Crystal  Symmetry  Method  Result
boron oxide (B2O3)  No. 11  r²SCAN  unit-cell volume (Z = 8) 284.4 Å³
Ag1 Ga1 Ni4  No. 65  r²SCAN  unit-cell volume (12 atoms) 144.0 Å³; volume per atom 12.00 Å³
aluminum (Al)  -  LDA  unit-cell volume (4 atoms) 62.50 Å³
rubidium hexaiodostannate (Rb2SnI6)  No. 225  GGA-PBE  unit-cell volume 1674 Å³; number of atoms in the cell 36
Br1 Si1 Y1  No. 164  rev-vdW-DF2  unit-cell volume (Z = 2) 149.1 Å³
Ir1 Rh1 Ti4  No. 12  r²SCAN  unit-cell volume (12 atoms) 182.8 Å³
Ge1 O4 Si1  No. 20  GGA-PBEsol  unit-cell volume 320.8 Å³; number of atoms in the cell 24; volume per atom 13.37 Å³
Tl2SrO2  P63/mmc  rev-vdW-DF2  unit-cell volume 208.8 Å³; number of atoms in the cell 10
KCo3O4  Pmn21  r2SCAN+U  unit-cell volume (Z = 2) 213.8 Å³
AuAgIn2Te4  Fmm2  r²SCAN  unit-cell volume 1078 Å³; number of atoms in the cell 32
barium yttrium tantalate (Ba2YTaO6)  No. 12  LDA  unit-cell volume 289.6 Å³; number of atoms in the cell 20; volume per atom 14.48 Å³
In1 N5 Sc3 Y1  No. 107  MACE-MPA-0 (machine-learned potential)  unit-cell volume (Z = 2) 251.1 Å³
Ni3PtS4  Fmmm  PET-OMat-S (machine-learned potential)  unit-cell volume 531.7 Å³; number of formula units Z 4
manganese(II) bromide (MnBr2)  No. 58  r2SCAN+U+rVV10  unit-cell volume (Z = 2) 158.5 Å³
N2 O1 Te3 Th3  No. 139  r2SCAN+rVV10  unit-cell volume 828.7 Å³; number of formula units Z 4
rhombohedral boron nitride  -  LDA  unit-cell volume (hexagonal axes) 50.64 Å³; number of formula units Z 3
Hf1 O6 Pb2 Sn1  No. 107  r²SCAN  unit-cell volume 278.6 Å³; number of atoms in the cell 20
Nb3 S2  No. 139  rev-vdW-DF2  unit-cell volume (10 atoms) 171.3 Å³
YNiP  P63/mmc  GGA-PBE  unit-cell volume (Z = 4) 203.2 Å³
Fe1 Li4 O6 Te1  No. 5  r2SCAN+U  unit-cell volume 227.5 Å³; number of formula units Z 2
TlTiO(PO4)  Pna21  GGA-PBEsol  unit-cell volume (Z = 8) 885.8 Å³
As1 Cs1 H2  No. 38  r2SCAN-L  unit-cell volume (Z = 2) 187.4 Å³
C11 Ta9 Zr4  No. 2  r²SCAN  unit-cell volume (Z = 1) 301.2 Å³
Be2 Hg3 S4 Se1  No. 44  r²SCAN  unit-cell volume 428.2 Å³; number of atoms in the cell 20
I1 Nb1 O2  No. 99  r2SCAN+rVV10  unit-cell volume 87.84 Å³; number of atoms in the cell 4
C2 Mo4 P1 Zn1  No. 187  HSE  unit-cell volume (Z = 1) 102.3 Å³; volume per atom 12.79 Å³
zinc metasilicate (ZnSiO3)  No. 44  PET-OMat-S (machine-learned potential)  unit-cell volume 180.9 Å³; number of formula units Z 4
F2 La1 Lu3 N2 Se2  No. 8  PET-MAD-S 1.6 (machine-learned potential)  unit-cell volume 378.2 Å³; number of atoms in the cell 20
La2Ir2I  P-6m2  r2SCAN+rVV10  unit-cell volume 142.4 Å³; number of formula units Z 1; volume per atom 28.48 Å³
zinc-blende CuCl  F-43m  r²SCAN  unit-cell volume (Z = 4) 153.8 Å³
Ga1 In1 N2  No. 26  PET-OMat-S+D3(BJ) (machine-learned potential)  unit-cell volume 108.0 Å³; number of formula units Z 2
SrCu2GeSe4  I-42m  GGA-PBEsol  unit-cell volume (Z = 2) 366.4 Å³